- PuHBrCl [R3m]: r²SCAN+rVV10 computed energy band gap 0.63 eV
- 2H-MoS2 [#194], V_Mo–H_i complex: HSE (remark: another spin is within 0.1 eV) total magnetisation (charge state -1) 0 Bohr magnetons, total magnetisation (charge state -2) 1 Bohr magnetons
- tetradymite-type Bi2Te2Se, V_Te: r²SCAN+rVV10 with HSE06 band edges (remark: further charges may be stable) E_ZPL (hole capture, initial charge 0) 0.38 eV, structural relaxation energy after a defect of charge 0 captures a hole 0.31 eV, ⟨ħω⟩ (h⁺ capture, initial q = 0) 7 meV, Huang–Rhys factor (lower bound) for hole capture in the 0 charge state 45.5, classical activation energy for non-radiative capture of a hole by the defect with charge 0 0.00 eV
- monoclinic Li2Th(AsO4)2 [#14]: r²SCAN density-of-states mass of conduction electrons 0.59 mₑ, effective density of states in the conduction band at 300 K 1.1e+19 per cm³, splitting between the lowest and second-lowest conduction bands 0.30 eV, mh 16 mₑ, hole density-of-states effective mass 10 mₑ, NV (300 K) 8.3e+20 per cm³
- triclinic MnGa11Se30 [#1]: r²SCAN+rVV10 incompressibility 21 GPa
- tetragonal RbK(OH)2 [#87]: r²SCAN+rVV10 calculated density 3.22 g/cm³, formation energy with respect to competing phases 23 meV atom⁻¹, cohesion energy 3.47 eV per atom
- tetragonal SnF4 [#139]: r²SCAN+rVV10 κph,a (300 K, r2SCAN BTE) 8.03 W/mK, b-axis lattice thermal conductivity at 300 K from the Boltzmann transport equation with r2SCAN 8.03 W/mK, c-axis lattice thermal conductivity at 300 K from the Boltzmann transport equation with r2SCAN 2.15 W/mK, phonon mean free path at 50% cumulative lattice thermal conductivity at 300 K (BTE, r2SCAN) 11.6 nm, mean κ_lat at 300 K with no phonon–isotope scattering (r2SCAN phonon BTE) 6.10 W/mK, τ_4ph⁻¹/τ_tot⁻¹ for heat-carrying modes (r2SCAN-BTE, T = 300 K) 14.8 %
- orthorhombic YSc2Au [#71]: r²SCAN energy width ΔE of the hyperbolic window 0.00 eV, interband ε2 averaged over 800–2500 nm 34
- CdGeN2 [Pna21], Cd on Ge's site: HSE (remark: further charges may be stable) ε(0/−) − Ev 1.03 eV, Ec − ε(0/−) 1.23 eV, ε(−/2−) − Ev 1.56 eV, Ec − ε(−/2−) 0.70 eV
- monoclinic NiPd3Ge4 [#6]: r²SCAN unscreened Drude plasma energy 4.94 eV, minimum unscreened ħω_p over polarizations 4.39 eV, lowest-energy plasmon 17.90 eV, solar-weighted absorptance of an optically thick sample 41 %, visible light transmittance of a 10 nm film 20 %, energy width ΔE of the hyperbolic window 0.00 eV
- TeO3 [Pnna], (001) surface, ending in half a plane of O over Te: r²SCAN perpendicular relaxation of the outermost oxygen atoms away from the slab's central plane 0.47 angstrom
- tetragonal Pt2SSe [#115], -3% uniaxial strain along [110]: PET-OMAD-S (machine-learned potential) strain energy per atom 1.201 meV atom⁻¹, longitudinal stress in uniaxial tension (+) or compression (−) -0.622 GPa
- orthorhombic Sr2PtO4 [#65]: MACE-MPA-0 (machine-learned potential) polycrystalline shear modulus in the Voigt-Reuss-Hill approximation 37.06 GPa, Hill-averaged Young's modulus 96.84 GPa, ν_VRH 0.307, polycrystalline longitudinal elastic wave velocity vl 4.685 km/s, speed of sound (shear waves, polycrystal) 2.474 km/s, ΘD (elastic) 320.1 K
- hexagonal Mn5Ge3 (0001) covered by A15 Nb3Au (111): r²SCAN+rVV10 ideal work of separation (W_sep) 3.76 J/m2, minimum atom–atom distance between film and substrate 2.45 angstrom, contact potential difference 0.172 eV
- orthorhombic Ag2GeTe3 [#36], n-type carriers: r²SCAN + SOC (remark: The undoped crystal's own electrons and holes change the coefficient by 10 μV/K or more up to 10¹⁹ per cm³ at 600 K and up to 10²⁰ at 900 K, and the second set's often at heavier doping and lower temperature too. Those values hang on the gap, and on giving electrons and holes the same relaxation time. r2SCAN usually makes a gap too narrow. HSE06 gives these bands a gap of 0.44 eV) maximum PF/τ at 300 K with a Seebeck coefficient of at least 100 μV/K in magnitude 8.9 ×10¹⁰ W/(m K² s)
- monazite-type CaSO4 [#14], at 600 K: r²SCAN median MFP of heat-carrying phonons 2.2 nm, median vg of heat-carrying phonons 2.9 km/s, κ-weighted median phonon relaxation time 0.85 ps
- C15 SrAl2: r²SCAN R at λ = 450 nm 59 %, R at λ = 550 nm 55 %, R at λ = 633 nm 62 %, R at λ = 650 nm 62 %
- L10 NiPd [#123], j: 0.3, double counting: fixed, bands: pbesol, kelvin: 600: PBEsol+DMFT at 600 K with J = 0.3 eV and a fixed double counting smaller of the magnetic-ion shares of the valence and conduction band edge states in DMFT, taken as 0 when no gap exists or a wide band sets it 0.00 %
- Tl2Hg3S4 [C2/c]: HSE computed direct band gap 2.67 eV
- tetragonal CaV2Ru3 [#123]: r²SCAN interband ε2 averaged over 800–2500 nm 46
- tetragonal La8TcNi [#119]: r²SCAN calculated density 6.21 g/cm³, formation energy with respect to competing phases -3 meV atom⁻¹, cohesion energy 4.34 eV per atom, D(EF) 1.20 per eV per atom
- orthorhombic Zn2CrO4 [#74]: r²SCAN+U computed energy band gap 0.00 eV
- cubic Cu3Al [#223]: r²SCAN (remark: metallic, and in good metals electrons carry most of the heat) ratio of bulk to shear moduli (K/G) 3.40, P-wave velocity VP 5.26 km/s, transverse speed of sound 2.42 km/s, Debye velocity 2.72 km/s, Debye temperature θD 352 K, glass limit of κ_lat 1.1 W/mK
- GaP [P63mc], bands: hse06, direction: fastest, kelvin: 300, field: 100, length: 50: ensemble Monte Carlo (on r²SCAN's valleys corrected by HSE06) electron mobility parallel to the electric field (Monte Carlo) 430 cm² V⁻¹ s⁻¹
- orthorhombic BaIrIn3 [#62]: r²SCAN In 5p orbital occupancy per atom 2.2, centroid of the occupied In 5p PDOS (EF = 0) -2.84 eV
- hexagonal TaSnSe2 [#194]: r²SCAN+SOC cell volume per atom 23.6 Å³ per atom
- monoclinic SrCaS6 [#5], n-type carriers: HSE06 + SOC maximum PF/τ at 300 K with a Seebeck coefficient of at least 100 μV/K in magnitude 7.2 ×10¹⁰ W/(m K² s)
- Ba2Ir0.467Sn0.533O4 [#139], configurationally random alloy: r²SCAN mixing energy per atom (ΔE_mix) 0.8 meV atom⁻¹, ΔH_mix/[x(1 − x)] 0.023 eV per shared site, net spin magnetic moment per atom 0.07 μ_B/atom, calculated density 7.30 g/cm³, relative volume of mixing ΔV_mix/V_Vegard 0.3 %
- CaB2SiO6 [R-3]: GGA-PBEsol zero-frequency electronic refractive index (directional average) 1.783, optical birefringence (extraordinary minus ordinary) -0.102
- rhombohedral Zn3InAlO6 [#160]: r²SCAN average frequency weighted by the Zn partial VDOS 189 cm⁻¹, average frequency weighted by the In partial VDOS 179 cm⁻¹, average frequency weighted by the Al partial VDOS 422 cm⁻¹, average frequency weighted by the O partial VDOS 463 cm⁻¹
- monoclinic Rb2CaPaTe4 [#10]: r²SCAN+rVV10 Vzz(Ca) 0.58 ×10²¹ V/m², asymmetry parameter η of the Ca EFG tensor 0.10, abs(CQ) for Ca 0.574 MHz, Ca NQR frequency ν_NQR (highest line) 0.123 MHz
- orthorhombic SrTm2O4 [#62]: r²SCAN ε_inf 3.82, lattice contribution to the static dielectric constant 13.0, refr. index 1.95, birefringence δ 0.045, below-gap reflectance 0.104, clamped-ion polarisability 11.3 Å³ per formula unit